HfSiC2 (P63mc) / PET-OMAD-S+D3(BJ) (machine-learned potential) / unit cell volume 102.4 Å³ / number of atoms in the cell 8
Si7C (P3m1) / r2SCAN / unit cell volume 140.8 Å³ / number of formula units Z 1
Hf6Ir7Al16 intermetallic (Fm-3m) / r2SCAN / conventional cell volume 1832 Å³ / number of formula units Z 4
Bi4As2TeSe3 (Cm) / r2SCAN / unit cell volume 599.5 Å³ / number of formula units Z 2 / volume per atom 29.97 Å³
ordered Al0.6Ga0.4P0.2As0.8 (Imm2) / PET-OMAD-S (machine-learned potential) / volume of the conventional unit cell (20 atoms) 445.9 Å³ / volume per atom 22.30 Å³
Ru5Co intermetallic (P-6m2) / LDA / cell volume V (Z = 1) 75.96 Å³
CsK3Na4Se2Te2 (I4mm) / PBEsol / unit-cell volume 776.7 Å³ / number of atoms in the cell 24
h-MgO (P63/mmc) / PET-OMAD-S (machine-learned potential) / unit cell volume 44.52 Å³ / number of formula units Z 2 / volume per atom 11.13 Å³
Cu2CdSiS4 (I-42m) / HSE06 / unit cell volume (Z = 2) 311.0 Å³
AgRhPdZn (F-43m) / rSCAN / cell volume (Z = 4) 237.3 Å³
TlCl2Br (Cm) / rVV10 / volume of the conventional unit cell 480.9 Å³ / number of formula units Z 4
chromium hafnium nitride CrHfN2 (I41/amd) / r2SCAN / unit cell volume (Z = 4) 169.1 Å³
WOs2Rh2 intermetallic (Cmcm) / r2SCAN / cell volume V (20 atoms) 283.0 Å³ / volume per atom 14.15 Å³
Co2Ni3PtSi6 (Pm) / MACE-MPA-0 (machine-learned potential) / unit cell volume (12 atoms) 144.0 Å³
magnesium hexafluorostannate (MgSnF6) (R-3) / HSE06 / conventional cell volume (hexagonal axes) 284.2 Å³ / number of formula units Z 3
K2Ag3BH4 (P-3) / r2SCAN+rVV10 / unit cell volume (20 atoms) 402.4 Å³